Task: estimate the r2SCAN+rVV10 result for monoclinic Cs3ScPu2Te6 (C2/m).
Answer: centroid of the occupied Pu 5f PDOS (E_VBM = 0) -0.77 eV, n(Te 5s) per atom summed over filled states 1.7, centroid of the occupied Te 5s PDOS (E_VBM = 0) -10.48 eV, n(Te 5p) per atom summed over filled states 4.7 and centroid of the occupied Te 5p PDOS (E_VBM = 0) -1.95 eV